Simulation summary

CsCl-type AlRu by PET-OMat-S (machine-learned potential) => cell volume V 27.14 Å³, number of formula units Z 1, volume per atom 13.57 Å³
Au9CuAg2 (space group C2/m) by DFT (PBEsol) => volume of the conventional unit cell 396.6 Å³, number of formula units Z 2, volume per atom 16.53 Å³
ZnC4H4Se4 (space group C2) by DFT (r2SCAN) => conventional cell volume 489.4 Å³, number of formula units Z 2
InSe (space group C2/m) by r2SCAN+rVV10 => volume of the conventional unit cell (24 atoms) 699.8 Å³
SbTe (space group P-3m1) by r2SCAN+D4 => volume of the conventional unit cell 391.9 Å³, number of formula units Z 6
GaCuSeTe (space group I212121) by PET-MAD-S 1.6 (machine-learned potential) => unit cell volume 393.2 Å³, number of formula units Z 4
Bi2Au4CaBa (space group R-3m) by r2SCAN+rVV10 => unit cell volume (hexagonal axes) 600.0 Å³, number of atoms in the cell 24, volume per atom 25.00 Å³
NiSbAs (space group Pmn21) by hybrid DFT (HSE06) => conventional cell volume (6 atoms) 109.8 Å³
TiZrO4 (space group P21) by SevenNet-0 (machine-learned potential) => unit cell volume 133.1 Å³, number of atoms in the cell 12
Zn2CuMg (space group I-4m2) by DFT (PBEsol) => unit cell volume (Z = 2) 113.9 Å³
Zn2GeTe4 (space group I-42m) by DFT (PBEsol) => unit-cell volume 415.4 Å³, number of atoms in the cell 14
GeSbH4Cl3 (space group R3m) by r2SCAN+D4 => unit cell volume (hexagonal axes) 642.9 Å³, number of formula units Z 3
MnNa5SbO6 (space group P-31c) by PBE+U => volume of the conventional unit cell (26 atoms) 376.0 Å³
CdGa2SnAs4 (space group I-42m) by DFT (r2SCAN) => volume of the unit cell 407.0 Å³, number of atoms in the cell 16
GaIn4PAs4 (space group I4mm) by PET-OMAD-S (machine-learned potential) => volume of the conventional unit cell 428.8 Å³, number of formula units Z 2
SnO2 (space group P42/nmc) by DFT (PBEsol) => unit cell volume 68.39 Å³, number of formula units Z 2
In2SrBaSe5 (space group Pbca) by DFT (r2SCAN) => conventional cell volume 2177 Å³, number of formula units Z 8
In7As3Sb4 (space group R3m) by PET-MAD-S 1.6+D3(BJ) (machine-learned potential) => volume of the unit cell (hexagonal axes) 1325 Å³, number of atoms in the cell 42, volume per atom 31.54 Å³
Hf6C2O (space group P-31m) by MACE-MPA-0 (machine-learned potential) => unit cell volume (Z = 1) 143.3 Å³, volume per atom 15.93 Å³
PtCo2Fe4Mn (space group I4/mmm) by DFT (r2SCAN) => cell volume V (Z = 2) 199.6 Å³
ZrPbO3 (space group Pnma) by CHGNet 0.3.0 (machine-learned potential) => unit-cell volume (Z = 4) 292.1 Å³
Ru3IrDy2Si4 (space group C222) by MACE-MPA-0 (machine-learned potential) => unit cell volume (Z = 2) 335.5 Å³
Ir5V3 (space group Amm2) by DFT (r2SCAN) => unit cell volume 219.5 Å³, number of formula units Z 2
GdSi (space group Pnma) by DFT (PBE) => volume of the unit cell 179.1 Å³, number of formula units Z 4
Sc2TeS (space group R3m) by PET-MAD-S 1.6 (machine-learned potential) => unit-cell volume (hexagonal axes) 254.1 Å³, number of atoms in the cell 12
AuCuNa (space group P4/nmm) by r2SCAN+rVV10 => conventional cell volume 112.4 Å³, number of atoms in the cell 6
Cu2Rb2SeTe (space group P-6m2) by WC => volume of the conventional unit cell 168.0 Å³, number of atoms in the cell 6
Ge8Si7C (space group Cm) by GFN1-xTB (tight binding) => cell volume (32 atoms) 683.7 Å³, volume per atom 21.37 Å³
CrTa4NbGe6 (space group P2/m) by r2SCAN+rVV10 => unit cell volume (Z = 1) 211.1 Å³
K3RbI4 (space group Pm-3m) by DFT (PBEsol) => unit-cell volume 357.4 Å³, number of atoms in the cell 8, volume per atom 44.67 Å³
BiPb2NaO6 (space group R3) by DFT (r2SCAN) => cell volume V (hexagonal axes, 30 atoms) 434.7 Å³
Fe3CaO5 (space group Cmcm) by DFT (r2SCAN) => cell volume (36 atoms) 378.0 Å³, volume per atom 10.50 Å³